Computed values

[r²SCAN+rVV10] hexagonal Pr (0001) covered by hcp Os (0001): W_sep = 3.72 J m⁻², minimum interfacial distance = 2.78 Å, work function of Os minus that of Pr = 2.08 eV
[r²SCAN+rVV10] cubic YMg (110) covered by hexagonal Mg (0001): W_sep = 1.64 J m⁻², minimum interfacial distance = 2.93 Å, work function of Mg minus that of YMg = 0.0928 eV
[r²SCAN+rVV10] cubic Dy₂O₃ (110) covered by rutile RuO₂ (100) (remark: this method failed a lab check: work of separation): W_sep = 1.36 J m⁻²
[r²SCAN+rVV10] rock-salt MgO (100) covered by cubic RuAl (100), lattice match 2 (remark: this method failed a lab check: work of separation): W_sep = 1.61 J m⁻²
[r²SCAN+rVV10] R-3m Bi3Se4(0001) on Im-3m Ta(110): W_sep = 3.33 J m⁻², minimum interfacial distance = 2.49 Å, work function of Bi₃Se₄ minus that of Ta = -0.636 eV
[r²SCAN+rVV10] tetragonal AgInS₂ (103) covered by orthorhombic Cu₂SnTe₃ (010), lattice match 3 (remark: this method failed a lab check: work of separation): W_sep = 0.636 J m⁻²
[r²SCAN+rVV10] fergusonite GdNbO₄ (110) covered by hexagonal WN (0001) (remark: this method failed a lab check: work of separation): W_sep = 1.65 J m⁻²
[r²SCAN+rVV10] cubic ScF₃ (110) covered by ilmenite-type CaSnO₃ (10-14): W_sep = 1.67 J m⁻², minimum interfacial distance = 2.04 Å, interface dipole barrier = -2.62 eV
[r²SCAN+rVV10] tetragonal Bi₂OS₂ (001) covered by tetragonal CrO₂ (100) (remark: this method failed a lab check: work of separation): W_sep = 0.424 J m⁻²
[r²SCAN+rVV10] cubic CeO₂ (111) covered by hexagonal Pd₂Si (0001) (remark: this method failed a lab check: work of separation): W_sep = 1.69 J m⁻²
[r²SCAN+rVV10] triclinic HfZrO₄ (001) [baddeleyite (001)] covered by β-PbF₂ (111): W_sep = 1.56 J m⁻², minimum interfacial distance = 2.13 Å, interface dipole barrier = -1.44 eV
[r²SCAN+rVV10] I41/amd SrCu2O2(100) on R-3m GeSb2Te4(0001): W_sep = 0.59 J m⁻², minimum interfacial distance = 2.49 Å, interface dipole barrier = -0.44 eV